With rVV10, we obtain for C10H2Cl2O2S2 (space group P21/c) (at 2 GPa) (remark: without LO-TO splitting) a highest zone-center phonon frequency of 3188 cm⁻¹. Calculations on CsK4Cl5 (space group Immm) with r2SCAN+rVV10 yield an energy above hull of 27 meV/atom, a cohesive energy of 3.37 eV/atom and a density of 2.37 g/cm³. Calculations on Ba4BiSbO (space group Cmcm) with r2SCAN+rVV10 yield an elastic constant (C44) of 18.5 GPa, an elastic constant (C55) of 26.7 GPa and an elastic constant (C66) of 18.9 GPa. With ωB97X, we obtain for Ba2Pb3SnS6 (space group C2) a calculated band gap of 5.8 eV. Calculations on GST124 (0001)/silicon (110), coincidence cell 3 with r2SCAN+rVV10 with HSE06 band edges yield a valence offset (film less substrate) of 0.695 eV and a conduction offset (film less substrate) of -0.193 eV. Calculations on CuPtTeO6 (space group C2/c) with r2SCAN meta-GGA yield a vibrational free energy (50 K) of 73 meV/atom, a vibrational free energy (100 K) of 71 meV/atom, a vibrational free energy (200 K) of 63 meV/atom, a vibrational free energy (298 K) of 48 meV/atom, a vibrational free energy (600 K) of -32 meV/atom and a vibrational free energy (1000 K) of -193 meV/atom. With HSE06+D3, we obtain for C9H7P3 (space group P-1) ((001) biaxial strain, ε = -1%) a longest distance from P to its first shell of neighbours of 1.820 Å and a strain normal to the (001) plane of 0.622 %. Calculations on Ba2P7I (space group P21/m) (at 600 K) with r2SCAN+rVV10 yield a lattice thermal conductivity (a) of 0.74 W/(m K), a lattice thermal conductivity (b) of 0.71 W/(m K) and a lattice thermal conductivity (c) of 0.74 W/(m K). Calculations on SrNi2Al5 (space group Immm) with r2SCAN meta-GGA yield an interband ε2 (0.5 eV) of 46, an interband ε2 (0.75 eV) of 44, an interband ε2 (1 eV) of 33, an interband ε2 (1.25 eV) of 25, an interband ε2 (1.5 eV) of 18 and an interband ε2 (2 eV) of 16. Calculations on BaHgSe2 (space group Pmc21) with r2SCAN+rVV10 yield a mean Bader charge (Ba) of 1.47 e, a mean Bader charge (Hg) of 0.34 e and a mean Bader charge (Se) of -0.90 e. With r2SCAN meta-GGA, we obtain for Sr2Pt3AuSn4 (space group P-4m2) a reflectance (450 nm) of 54 %, a reflectance (550 nm) of 65 %, a reflectance (633 nm) of 65 % and a reflectance (650 nm) of 65 %. With r2SCAN+rVV10, we obtain for Ba2MnAu3Sb4 (space group P-4m2) an electrons per atom (filled shells, Sb 5s) of 1.8, a band centre from the Fermi level (filled shells, Sb 5s) of -9.73 eV, an electrons per atom (filled shells, Sb 5p) of 4.0 and a band centre from the Fermi level (filled shells, Sb 5p) of -3.37 eV. Calculations on MgAs3P (space group Pc) with HSE06 hybrid DFT yield a calculated band gap of 0.7 eV. With r2SCAN meta-GGA, we obtain for KBi2CuS4 (space group Cmc21) an elastic constant (C11) of 98.2 GPa, an elastic constant (C12) of 24.6 GPa, an elastic constant (C13) of 12.8 GPa, an elastic constant (C22) of 48.3 GPa, an elastic constant (C23) of 14.6 GPa and an elastic constant (C33) of 39.2 GPa. Calculations on C2/c YNbO4(22-1) on P-3m1 ZrSe2(0001) with r2SCAN+rVV10 yield a work of separation of 0.57 J/m², a shortest distance across of 2.08 Å and an interface dipole of -0.45 eV. Calculations on PtAg7 (space group Fm-3m) with r2SCAN meta-GGA yield a phonon energy below which half of the resistivity at 77 K lies of 12 meV. Calculations on BaSr2LaPd (space group P4/mmm) with r2SCAN meta-GGA yield a field gradient Vzz (Ba) of 1.69 ×10²¹ V/m², a field gradient's asymmetry (Ba) of 0.00, a quadrupole coupling size (Ba) of 9.67 MHz, a highest NQR line (Ba) of 4.84 MHz, a field gradient Vzz (Sr) of -9.45 ×10²¹ V/m² and a field gradient's asymmetry (Sr) of 0.15. Calculations on TiW2Al5 (space group P4/mmm) (+0.5% strain applied along the [110] axis) with MACE-MPA-0 (machine-learned potential) yield a volume of 15 Å³ per atom. Calculations on Sb4Se3 (space group R-3m) with r2SCAN+D4 yield a formation energy of -0.2 eV per atom. With r2SCAN meta-GGA, we obtain for W4Si3 (space group I4/mmm) a volume of 14 Å³ per atom. Calculations on PbZrO4 (space group I41md) with r2SCAN meta-GGA yield a powder d of 1.56 pm/V, a largest d with pump and harmonic polarised alike of 2.43 pm/V and a Miller ratio of 0.018 pm/V. With r2SCAN meta-GGA, we obtain for CaZrMn4Si4 (space group P4/mmm) a shear modulus of 83 GPa and a Young's modulus of 205 GPa. With r2SCAN meta-GGA, we obtain for AgSnSe2 (space group P4/mmm) a states at the Fermi level of 0.49 per eV per atom. Calculations on the (100) YInO3 surface (space group Pnma) (5.8 Å thick film) with r2SCAN meta-GGA yield a surface electron affinity of 3.5 eV. Calculations on LiMg6Ga3 (space group P63mc) (wavelength: 300, thickness: 10) with PBEsol, from the optical spectrum yield a plasma energy of the free electrons of 3.94 eV. With r2SCAN meta-GGA, we obtain for LuGa2Al2 (space group I4/mmm) ((001) biaxial strain, ε = +1%) (remark: doubtful) an energy relative to the unstrained cell of 1.562 meV/atom. Calculations on Sc2GeSe4 (space group C2/m) with DFT (PBEsol) yield a mean distance from the Se site to its first shell of neighbours of 2.729 Å. With r2SCAN meta-GGA, we obtain for Pd6SnSb (space group P4/mmm) a unscreened plasma energy of free electrons of 3.71 eV, a least unscreened plasma energy over polarisations of 3.22 eV, a lowest plasmon of 13.71 eV, a plasmonic quality −ε1/ε2 at 633 nm of 0.24, a sunlight absorbed by an opaque piece of 37 % and a daylight through a 10 nm film of 16 %. Calculations on p-type carriers in CaZn2P2 (space group P-3m1) with r2SCAN with spin–orbit coupling (remark: The undoped crystal's own electrons and holes change the coefficient by 10 μV/K or more up to 10¹⁸ per cm³ at 900 K, and the second set's often at heavier doping and lower temperature too. Those values hang on the gap, and on giving electrons and holes the same relaxation time. r2SCAN usually makes a gap too narrow. HSE06 gives these bands a gap of 1.51 eV) yield a Seebeck coefficient at 900 K (doping 1e+18 per cm³) of 602 μV/K, a Seebeck coefficient at 900 K (doping 1e+19 per cm³) of 428 μV/K, a Seebeck coefficient at 900 K (doping 1e+20 per cm³) of 240 μV/K and a Seebeck coefficient at 900 K (doping 1e+21 per cm³) of 90 μV/K. With r2SCAN meta-GGA, we obtain for InTi4N3 (space group P63/mmc) a shear modulus of 144 GPa, a Young's modulus of 349 GPa, a Poisson ratio of 0.21, a density of 6.12 g/cm³, a hydrostatic bulk modulus of 203 GPa and a universal anisotropy index of 0.03. With r2SCAN+rVV10, we obtain for CsLiPuCl4 (space group P21/m) a sizes of spin moments (with spin-orbit coupling, Pu) of 5.20 μB and a net spin moment (with spin-orbit coupling) of 5.87 μB per formula unit. Calculations on C13H13BrN2O4 (space group P-1) with r2SCAN+rVV10 yield an electron mass (at 15° from [01−1]) of 18 m_e and an electron mass (at 16° from [1−1−1]) of 44 m_e.